Calculated properties

With r2SCAN+U, we obtain for a (001)-oriented WMnCa2O6 surface (P21/c) (outermost layer O, subsurface O and MnW, from the bulk band edges) a conduction band minimum below the vacuum level of 3.09 eV.
Calculations on zinc-blende magnesium telluride with a thermal average over PBEsol's bands (fitted to HSE06's, with spin-orbit coupling) yield an electron conductivity effective mass (HSE06) of 0.374 m0 and a hole conductivity effective mass (HSE06 bands) of 0.901 m0.
Calculations on Cr(110) on V2C(110) (ζ-Fe2N structure) with r2SCAN+rVV10 yield a work of interfacial separation per unit area of 3.90 J/m^2, a work of adhesion (capped at twice the metal surface energy) of 3.90 J/m^2, a contact angle θ of 75.8 degrees and an interfacial distance of 1.75 Å.
With HSE06, we obtain for a (131)-oriented Mg6Se5S surface (C2/m) (outermost layer Mg6Se5S, subsurface Mg6Se5S, from the bulk band edges) a conduction band minimum below the vacuum level of 2.80 eV.
With r2SCAN, we obtain for Cr2Ca3O7 (I4/mmm) (remark: not the ground state) a density of states within about 0.4 eV of the Fermi energy of 0.370 states/eV per atom, a spin polarisation near the Fermi level of 99.77 % and a max. atomic spin moment m_s of 1.718 Bohr magnetons.
With WC, we obtain for SbTeO (I4/mmm) a theoretical energy band gap of 0.00 eV.
Calculations on MgCaSrAs2 (Cmc21) with r2SCAN+rVV10 shifted to the HSE06 gap yield a theoretical absorption onset relative to the band gap of 0.57 eV, a photon energy at which the direct absorption coefficient reaches 10 μm⁻¹ of 2.75 eV, an α_dir(589 nm) of 1.0 per μm and an ideal solar cell efficiency η (thickness L = 0.5 μm, direct absorption) of 16.2 %.
With r2SCAN+rVV10, we obtain for In4Tl3NaI8 (R-3m) a n(Tl 6s) per atom summed over filled states of 2.0, a normalized first moment of the occupied Tl 6s projected density of states about the VBM of -4.85 eV, a n(Tl 6p) per atom summed over filled states of 1.0, a n(In 5s) per atom summed over filled states of 1.9, a normalized first moment of the occupied In 5s projected density of states about the VBM of -3.22 eV and a n(In 5p) per atom summed over filled states of 1.0.
With PBEsol, we obtain for ScAl3 (R-3m) (on the lattice of YAl3) a theoretical energy band gap of 0.00 eV.
Calculations on CuMoTi6 (I4/mmm) with MACE-MPA-0 (machine-learned potential) yield an elastic tensor component C44 of 66.51 GPa, a Hill-averaged Poisson ratio of 0.332, a v_L (polycrystal) of 5.793 km s⁻¹, a polycrystalline shear wave velocity of 2.907 km s⁻¹ and an elastic Debye temperature θ_D of 385.8 K.
Calculations on a D03 triiron silicide (100)/tetragonal titanium aluminide (001) junction with r2SCAN+rVV10 yield an interface separation energy of 5.46 J/m^2, a shortest interatomic distance across the interface of 2.53 Å and a work function of the film minus that of the substrate of -0.45 eV.
With r2SCAN, we obtain for a (001)-oriented NiAg2O2 surface (C2/m) (outermost layer Ag, subsurface O) an outward relaxation of surface Ag atoms relative to the slab center of 0.03 Å.
With r2SCAN with HSE06 band edges, we obtain for the point defect O(i) in Ti7Zr5O24 (Pc) a zero-phonon line energy E_ZPL for capture of a hole by the defect with charge -1 of 2.59 eV and a d_FC (hole capture, initial charge state -1) of 1.95 eV.
With r2SCAN, we obtain for AlRuHfSc (P4mm) a reflectance (λ = 450 nm) of 55 %, a reflectance (λ = 550 nm) of 56 %, a reflectance (λ = 633 nm) of 55 % and a reflectance (λ = 650 nm) of 55 %.
Calculations on scandium(II) oxide (P63/m) with r2SCAN yield a ρλ along the worst axis of 267 ×10⁻¹⁶ Ω m².
Calculations on In2CaN2 (R-3m) with r2SCAN yield a heat of formation of -0.57 eV/atom.
Calculations on CoIrSc2 (P4/mmm) with PET-OMat-S (machine-learned potential) yield an elastic tensor component C44 of 70.62 GPa, a Hill-averaged Poisson ratio of 0.295, a v_L (polycrystal) of 5.075 km s⁻¹, a polycrystalline shear wave velocity of 2.739 km s⁻¹ and an elastic Debye temperature θ_D of 360.0 K.
Calculations on CoBiCaO5 (P21/c) with r2SCAN+U yield a nearest-neighbour Co–O distance of 1.83 Å, a nearest-neighbour Bi–O distance of 2.06 Å and a nearest-neighbour Ca–O distance of 2.23 Å.
Calculations on Cu2(HF)2(HF2)F2 (C2/c) with r2SCAN+U yield a ⟨V_Bader⟩(Cu) of 11.0 Å3, a ⟨V_Bader⟩(H) of 0.9 Å3 and a ⟨V_Bader⟩(F) of 15.9 Å3.
Calculations on PbBiO5As (C2/m) with r2SCAN shifted to the HSE06 gap yield a RI at 589 nm (50° from the c axis) of 2.15, an index of refraction along b at a wavelength of 589 nm of 2.17 and a refractive index at 589 nm for light polarized at 28° to a of 2.24.
With HSE06, we obtain for TiCuSr2Se5 (Cmc21) a theoretical energy band gap of 0.00 eV.
Calculations on Pb2AuNi (P-3m1) (-2.4% biaxial strain in the (10-10) plane) with PET-MAD-S 1.6 (machine-learned potential) (remark: without LO-TO splitting) yield a maximum zone-center phonon frequency (no LO-TO splitting) of 224 cm⁻¹.
With r2SCAN, we obtain for MgInSi (P21/m) a theoretical energy band gap of 0.00 eV.
With r2SCAN+SOC, we obtain for titanium trisulphide (P21/m) (remark: doubtful: it includes the strain energy of another functional's geometry) a heat of formation of -1.16 eV/atom.
With r2SCAN+rVV10, we obtain for a (100)-oriented SnZrS3 surface (Pnma) (outermost layer Sn, subsurface S (out of ZrS), S, Zr (out of ZrS) and S) a directionally averaged tensile surface stress of 0.1 N/m.
With r2SCAN, we obtain for VRb2Se3 (C2/m) an average V spin magnetic moment within the atomic sphere of 0.49 Bohr magnetons.
Calculations on AgSc5 (Cm) with r2SCAN yield a nearest-neighbour Sc–Ag distance of 2.75 Å and a closest Sc–Sc contact distance of 3.14 Å.
With r2SCAN shifted to the HSE06 gap, we obtain for LuTlS2 (R-3m) a n(E ⊥ c) at 589 nm of 2.74 and a refractive index for 589 nm light polarised parallel to the c-axis of 2.86.
Calculations on TiAg2K2S4 (C222) (C222 order with 100% unlike pairs) with r2SCAN yield a unit cell dimension a of 5.937 Å, a lattice parameter b of 12.97 Å, a c-axis lattice parameter of 5.904 Å, a crystal density of 3.433 g/cc and a mean distance to the closest neighbouring atom of 2.582 Å.
Calculations on GeSi3C4 (P-4m2) (+1.5% uniaxial strain along [001]) with r2SCAN yield a lowest ω_opt(Γ) (< 0 if imaginary) of 212.6 cm⁻¹, an average high-frequency dielectric constant of 6.801 and an orientationally averaged refractive index in the long-wavelength limit of 2.608.
Calculations on holes in Y2GeO4(CO3) (P-1) with r2SCAN+SOC (remark: The holes are so heavy that they may hop rather than move in bands, which the calculation assumes) yield a Seebeck coefficient at room temperature and a carrier concentration of 1e+18 cm⁻³ of 755 μV K⁻¹, a Seebeck coefficient at room temperature and a carrier concentration of 1e+19 cm⁻³ of 556 μV K⁻¹, a Seebeck coefficient at room temperature and a carrier concentration of 1e+20 cm⁻³ of 358 μV K⁻¹ and a Seebeck coefficient at room temperature and a carrier concentration of 1e+21 cm⁻³ of 158 μV K⁻¹.
With r2SCAN, we obtain for Nb14WMo (Cmmm) an interband contribution to ε_2 at 3 eV of 19 and an interband contribution to ε_2 at 5 eV of 23.